Calculated properties

- alpha-sodium metathioantimonite, n-type carriers: HSE06 with spin–orbit coupling max. power factor/τ (T = 300 K) 21 ×10¹⁰ W/(m K² s), max. power factor/τ (T = 600 K) 58 ×10¹⁰ W/(m K² s), max. power factor/τ (T = 900 K) 93 ×10¹⁰ W/(m K² s)
- monoclinic HfO2 (space group P21/c), Nb on Hf's site next to S on O's site: PBE0 (remark: Nb_Hf–S_O(+7) may not be converged; a level of Nb_Hf–S_O may be missing) (7+/5+) charge transition level above the VBM 1.01 eV
- GaIr2O6 (space group P321): DFT (r2SCAN) total DOS at the Fermi energy calculated with SOC 0.48 per eV per atom
- Y₀.₃₇₅Bi₀.₆₂₅VO₄ (space group I4₁/amd, #141), random solid solution: DFT (r2SCAN) volume 13.9 Å³ per atom
- tetragonal FeNi(101)/trigonal GST(0001): r²SCAN+rVV10 with HSE06 band edges (remark: this method failed a lab check: a barrier's change between two metals on one substrate) n-type SBH -0.09 eV, p-type SBH 0.42 eV
- ZrTi2Pd3 (space group P4/mmm): DFT (r2SCAN) unscreened Drude ħω_p 4.84 eV, minimum Drude plasma frequency over polarization directions 4.76 eV, lowest plasmon energy ħω_pl 11.50 eV, −Re(ε)/Im(ε) at a wavelength of 633 nm 0.62, fraction of incident sunlight absorbed by an opaque specimen 35 %, fraction of daylight transmitted by a 10-nm-thick film 34 %
- vanadium aluminum carbide contact to SiGe(100): DFT (r2SCAN) areal energy density of the interface 0.80 J/m2
- Ca4ScZn5 (space group P4/mmm): DFT (r2SCAN) shear modulus 28.1 GPa, modulus of elasticity in tension 69.2 GPa, Poisson's ratio ν 0.23, mass per unit volume 3.84 g/cc, bulk modulus (K) 42.7 GPa, A^U 0.89
- Ta3Mn4Ga (space group P4/mmm): DFT (r2SCAN) Ga local moment -0.11 Bohr magnetons
- CuC₄ONH₇Cl (space group C2/m, #12), (110) slab, top layer O, then H, from the bulk band edges: r²SCAN+rVV10 E_vac − E_VBM 5.50 eV
- Li₂NdDyO₂Se₂ (space group P4mm, #99): hybrid DFT (HSE06) (remark: 4f levels left out) calculated smallest direct band-gap energy Eg,dir 3.51 eV
- MnCr₂VTe₆ (space group R3, #146): r²SCAN+rVV10 principal component of the electric field gradient at the manganese site 0.34 ×10²¹ V/m², quadrupole asymmetry parameter for manganese 0.00, modulus of the manganese nuclear quadrupole coupling e²Qq/h 2.67 MHz, highest-frequency Mn NQR line 0.802 MHz, principal component of the electric field gradient at the vanadium site 0.88 ×10²¹ V/m², quadrupole asymmetry parameter for vanadium 0.00